* Zn4Rh5Mo (#123): r2SCAN meta-GGA ωp 5.90 eV, rms band velocity at the Fermi level 5.79 ×10⁵ m/s, ρλ 8.52 ×10⁻¹⁶ Ω m², minimum plasma frequency 4.48 eV, highest plasma frequency ωp in any direction 6.49 eV, resistivity scaling figure of merit ρλ for the best axis 7.01 ×10⁻¹⁶ Ω m²
* BiCu3 (#221): r2SCAN meta-GGA ωp 7.90 eV, rms band velocity at the Fermi level 11.7 ×10⁵ m/s, ρλ 9.33 ×10⁻¹⁶ Ω m²
* NiIr (R-3m): r2SCAN meta-GGA ωp 7.23 eV, rms band velocity at the Fermi level 4.90 ×10⁵ m/s, ρλ 5.45 ×10⁻¹⁶ Ω m², minimum plasma frequency 5.98 eV, highest plasma frequency ωp in any direction 7.78 eV, resistivity scaling figure of merit ρλ for the best axis 5.07 ×10⁻¹⁶ Ω m²
* Pt7Ca2Si12 (#147): r2SCAN meta-GGA ωp 3.34 eV, rms band velocity at the Fermi level 5.04 ×10⁵ m/s, ρλ 24.8 ×10⁻¹⁶ Ω m², minimum plasma frequency 2.48 eV, highest plasma frequency ωp in any direction 4.60 eV, resistivity scaling figure of merit ρλ for the best axis 13.9 ×10⁻¹⁶ Ω m²
* Ga4IrRh2 (#65): r2SCAN meta-GGA ωp 4.97 eV, rms band velocity at the Fermi level 6.14 ×10⁵ m/s, ρλ 13.1 ×10⁻¹⁶ Ω m², minimum plasma frequency 3.52 eV, highest plasma frequency ωp in any direction 5.90 eV, resistivity scaling figure of merit ρλ for the best axis 9.02 ×10⁻¹⁶ Ω m²
* CdCo3N (#221): r2SCAN meta-GGA ωp 3.35 eV, rms band velocity at the Fermi level 2.95 ×10⁵ m/s, ρλ 14.3 ×10⁻¹⁶ Ω m², transport spin polarization Pt 18 %
* Zn5AgIr2Mg2 (#127): r2SCAN meta-GGA ωp 3.65 eV, rms band velocity at the Fermi level 6.19 ×10⁵ m/s, ρλ 24.8 ×10⁻¹⁶ Ω m², minimum plasma frequency 3.11 eV, highest plasma frequency ωp in any direction 4.55 eV, resistivity scaling figure of merit ρλ for the best axis 17.7 ×10⁻¹⁶ Ω m²
* Pd6VTa (#123): r2SCAN meta-GGA ωp 2.49 eV, rms band velocity at the Fermi level 3.28 ×10⁵ m/s, ρλ 28.9 ×10⁻¹⁶ Ω m², minimum plasma frequency 2.11 eV, highest plasma frequency ωp in any direction 3.12 eV, resistivity scaling figure of merit ρλ for the best axis 17.7 ×10⁻¹⁶ Ω m²
* Ga2Cu3Pt3 (#47): r2SCAN meta-GGA ωp 4.92 eV, rms band velocity at the Fermi level 7.47 ×10⁵ m/s, ρλ 16.6 ×10⁻¹⁶ Ω m², minimum plasma frequency 3.96 eV, highest plasma frequency ωp in any direction 5.48 eV, resistivity scaling figure of merit ρλ for the best axis 14.8 ×10⁻¹⁶ Ω m²
* Li4CrU3S8 (C2/m): r2SCAN meta-GGA ωp 1.49 eV, rms band velocity at the Fermi level 3.01 ×10⁵ m/s, ρλ 68.4 ×10⁻¹⁶ Ω m², minimum plasma frequency 0.39 eV, highest plasma frequency ωp in any direction 1.90 eV, resistivity scaling figure of merit ρλ for the best axis 41.2 ×10⁻¹⁶ Ω m²
* Ba4GeBr3 (#13): r2SCAN+rVV10 ωp 2.52 eV, rms band velocity at the Fermi level 5.14 ×10⁵ m/s, ρλ 40.7 ×10⁻¹⁶ Ω m², minimum plasma frequency 2.33 eV, highest plasma frequency ωp in any direction 2.72 eV, resistivity scaling figure of merit ρλ for the best axis 35.1 ×10⁻¹⁶ Ω m²
* Ir2YGe2 (#139): r2SCAN meta-GGA ωp 4.34 eV, rms band velocity at the Fermi level 6.01 ×10⁵ m/s, ρλ 17.9 ×10⁻¹⁶ Ω m², minimum plasma frequency 3.58 eV, highest plasma frequency ωp in any direction 5.54 eV, resistivity scaling figure of merit ρλ for the best axis 12.0 ×10⁻¹⁶ Ω m²
* GaNi3Y2Si4 (#115): r2SCAN meta-GGA ωp 4.66 eV, rms band velocity at the Fermi level 6.41 ×10⁵ m/s, ρλ 15.3 ×10⁻¹⁶ Ω m², minimum plasma frequency 2.73 eV, highest plasma frequency ωp in any direction 5.37 eV, resistivity scaling figure of merit ρλ for the best axis 11.7 ×10⁻¹⁶ Ω m²
* Rh5NpCaP2 (#123): r2SCAN meta-GGA ωp 3.16 eV, rms band velocity at the Fermi level 3.91 ×10⁵ m/s, ρλ 20.9 ×10⁻¹⁶ Ω m², minimum plasma frequency 2.82 eV, highest plasma frequency ωp in any direction 3.32 eV, resistivity scaling figure of merit ρλ for the best axis 19.3 ×10⁻¹⁶ Ω m²
* SnBa4SbO (#63): r2SCAN+rVV10 ωp 1.60 eV, rms band velocity at the Fermi level 2.87 ×10⁵ m/s, ρλ 60.6 ×10⁻¹⁶ Ω m², minimum plasma frequency 0.81 eV, highest plasma frequency ωp in any direction 1.90 eV, resistivity scaling figure of merit ρλ for the best axis 44.8 ×10⁻¹⁶ Ω m²
* Co3Y2Si (#166): r2SCAN meta-GGA ωp 3.17 eV, rms band velocity at the Fermi level 3.78 ×10⁵ m/s, ρλ 21.0 ×10⁻¹⁶ Ω m², minimum plasma frequency 2.72 eV, highest plasma frequency ωp in any direction 3.92 eV, resistivity scaling figure of merit ρλ for the best axis 16.4 ×10⁻¹⁶ Ω m²